Calculated properties

Q: What does r2SCAN+U give for MnHPO3 (P21/c)?
A: The formation energy is -1.97 eV atom⁻¹.

Task: estimate the r2SCAN+U result for Lu<sub>2</sub>CrTaO<sub>7</sub> (P4<sub>1</sub>22, No. 91) (remark: the magnetic order is undecided).
Answer: site magnetic moment (max.) 2.43 μ_B, J<sub>s</sub> 0.27 T and ferromagnetic stabilization energy relative to the lowest competing magnetic order -1 meV per magnetic atom

Q: What does r2SCAN+rVV10 give for SrSn4Se8 (R-3m)?
A: The root-mean-square displacement of Sr along one axis at 298 K is 0.148 Å, the root-mean-square displacement of Sn along one axis at 298 K is 0.130 Å and the root-mean-square displacement of Se along one axis at 298 K is 0.133 Å.

Q: What does DFT (r2SCAN) give for UPdSb<sub>2</sub> (P4/nmm, No. 129)?
A: The critical tensile strain ε<sub>c</sub> at peak stress is 30 % and the ideal tensile strength along the c axis is 11.31 GPa.